Simulation summary

RhNi5Al6 [No. 123]
functional: GGA-PBEsol
unit cell volume: 143.8 Å³
number of formula units Z: 1

Y2Te3 [P-3m1]
functional: GGA-PBE
unit cell volume (Z = 1): 190.1 Å³

ZrSn2 [No. 63]
functional: HSE
unit cell volume: 273.8 Å³
number of atoms in the cell: 12

CdHg3Se4 [No. 215]
functional: PET-MAD-S 1.6 (machine-learned potential)
unit cell volume: 236.4 Å³
number of atoms in the cell: 8

YNiSi3 [No. 65]
functional: PET-OMat-S (machine-learned potential)
unit cell volume (Z = 4): 327.6 Å³
volume per atom: 16.38 Å³

TaInS2 [No. 194]
functional: r²SCAN
unit cell volume (Z = 2): 168.3 Å³

Cu3IrIn8 [No. 221]
functional: HISS
unit cell volume: 252.0 Å³
number of formula units Z: 1

CuCd2GaTe4 [I-4]
functional: HSE
unit cell volume (16 atoms): 499.8 Å³